First-principles data

DFT-PBEsol run on Ni5CuIn2 (space group R-3m) finished: unit cell volume (hexagonal axes, 24 atoms) = 303.2 Å³
PET-OMAD-S (machine-learned potential) run on tungsten digermanide (space group #139) finished: volume of the unit cell = 89.42 Å³, number of atoms in the cell = 6
optB88-vdW run on rock-salt strontium sulfide (space group #225) finished: conventional cell volume (8 atoms) = 218.4 Å³
SevenNet-l3i5 (machine-learned potential) run on Ca3MnN3 (space group #63) (remark: not the ground state) finished: cell volume = 433.7 Å³, number of atoms in the cell = 28
DFT-HSE06 run on RuCu11 (space group #12) finished: conventional cell volume = 290.7 Å³, number of atoms in the cell = 24
DFT-PBEsol run on TaTiPt10 (space group #12) finished: conventional cell volume = 361.6 Å³, number of formula units Z = 2
DFT-PBEsol run on CdScAlSe2Te2 (space group C2) finished: unit-cell volume = 420.7 Å³, number of formula units Z = 2, volume per atom = 30.05 Å³
DFT (LDA) run on Ga6P5As (space group Pmm2) finished: unit-cell volume (12 atoms) = 240.3 Å³
DFT-r2SCAN run on SrRhSb (space group #62) finished: unit cell volume = 283.9 Å³, number of atoms in the cell = 12, volume per atom = 23.66 Å³
DFT-PBE run on Ag2YAuCl6 (space group #225) finished: unit cell volume (Z = 4) = 1170 Å³
DFT-HSE06 run on InGaAlPTe3 (space group #8) finished: cell volume V = 414.2 Å³, number of formula units Z = 2, volume per atom = 29.58 Å³
r2SCAN+SOC run on MgPb5Se3Te3 (space group #156) finished: cell volume (Z = 1) = 476.0 Å³, volume per atom = 39.67 Å³
rSCAN run on CoNiAl2 (space group #123) finished: volume of the conventional unit cell = 45.84 Å³, number of formula units Z = 1
DFT-PBEsol run on zircon-type hafnium silicate finished: unit cell volume (Z = 4) = 256.6 Å³, volume per atom = 10.69 Å³
rev-vdW-DF2 run on ScZnTlC2 (space group #115) finished: conventional cell volume (5 atoms) = 84.60 Å³
r2SCAN+U run on CuCoF6 (space group P21/c) finished: unit cell volume = 188.8 Å³, number of formula units Z = 2, volume per atom = 11.80 Å³
DFT-HSE06 run on layered perovskite K2SrTa2O7 finished: conventional cell volume = 345.6 Å³, number of atoms in the cell = 24
AM05 run on FeIr2Al3 (space group P4/mmm) finished: unit cell volume (Z = 1) = 75.94 Å³
r2SCAN+rVV10 run on InSiI5 (space group #2) finished: unit cell volume = 598.6 Å³, number of atoms in the cell = 14, volume per atom = 42.76 Å³
PET-OMAD-S (machine-learned potential) run on BaAuIn2Ge (space group I4mm) finished: unit cell volume = 251.1 Å³, number of formula units Z = 2
PBE+D3(BJ) run on Hg3S2Te (space group C2) finished: volume of the conventional unit cell (12 atoms) = 312.9 Å³
DFT-r2SCAN run on TaGe (space group #216) finished: unit-cell volume = 196.8 Å³, number of atoms in the cell = 8
r2SCAN+rVV10 run on W2TiMoS8 (space group #156) finished: cell volume (Z = 1) = 220.3 Å³
rVV10 run on C7H6N4Se (space group P-1) finished: unit cell volume (Z = 2) = 390.3 Å³